Co2Si in Pnma by DFT-r2SCAN => K0 237 GPa